Zr2NiBe3 (P6/mmm) by r²SCAN → ρ_calc 5.37 g/cm³, formation energy with respect to competing phases 71 meV/atom, atomization energy per atom 4.81 eV atom⁻¹, DOS at the Fermi level 0.72 per eV per atom
Al3O4F (Cc) by r²SCAN+rVV10 → ρ_calc 3.83 g/cm³, formation energy with respect to competing phases 75 meV/atom, atomization energy per atom 6.32 eV atom⁻¹
InCu2CsTe3 (Ama2) by r²SCAN+rVV10 → ρ_calc 5.75 g/cm³, formation energy with respect to competing phases 97 meV/atom, atomization energy per atom 3.18 eV atom⁻¹
Cu5WPS8 (P-4m2) by r²SCAN → ρ_calc 4.61 g/cm³, formation energy with respect to competing phases 10 meV/atom, atomization energy per atom 4.08 eV atom⁻¹
PdNaSb (Cmcm) by r²SCAN → ρ_calc 6.18 g/cm³, DOS at the Fermi level 0.06 per eV per atom
Ni2TeO6 (P312) by GGA-PBE → ρ_calc 6.00 g/cm³, formation energy with respect to competing phases 42 meV/atom, atomization energy per atom 4.16 eV atom⁻¹
Be2Ir6V6Ge5 (P3m1) by r²SCAN → ρ_calc 10.59 g/cm³, atomization energy per atom 5.66 eV atom⁻¹
As2SeS2 (Cmc2_1) by r²SCAN+rVV10 → ρ_calc 3.69 g/cm³, atomization energy per atom 3.13 eV atom⁻¹
FeBaON (Cmcm) by r²SCAN+rVV10 → ρ_calc 6.04 g/cm³, atomization energy per atom 5.17 eV atom⁻¹
LaAsSe (Pnma) by r²SCAN+rVV10 → ρ_calc 6.36 g/cm³, atomization energy per atom 5.13 eV atom⁻¹, DOS at the Fermi level 0.004 per eV per atom
IrRhFe2 (Fm-3m) by r²SCAN → ρ_calc 12.71 g/cm³, formation energy with respect to competing phases 4 meV/atom, atomization energy per atom 5.69 eV atom⁻¹, DOS at the Fermi level 0.28 per eV per atom
NaBF4 (I-42m) by r²SCAN → ρ_calc 2.64 g/cm³, formation energy with respect to competing phases 7 meV/atom, atomization energy per atom 4.97 eV atom⁻¹; vs experimental value: NaBF4 (ferruccite, Cmcm): density = 2.511 g/cm³ (calculated from X-ray cell)
YTl5S4 (P2/m) by r²SCAN+rVV10 → ρ_calc 7.35 g/cm³, atomization energy per atom 3.75 eV atom⁻¹
TiZrGe (P4/nmm) by r²SCAN → ρ_calc 6.42 g/cm³, atomization energy per atom 5.58 eV atom⁻¹, DOS at the Fermi level 0.52 per eV per atom
MnBeRb2F6 (Fm-3m) by r²SCAN → ρ_calc 4.57 g/cm³, formation energy with respect to competing phases 159 meV/atom, atomization energy per atom 4.41 eV atom⁻¹
cubic double perovskite NbAlSr2O6 by r²SCAN → ρ_calc 5.50 g/cm³, formation energy with respect to competing phases -48 meV/atom, atomization energy per atom 6.36 eV atom⁻¹